Ag(100)/NiO/MgO/NiO heterostructure at −2% strain by PBE+U -> φ 3.71 eV, ordering energy 94.0 meV, thickness-integrated film stress -8.59 N/m, work of separation (WoS) 0.426 J m-2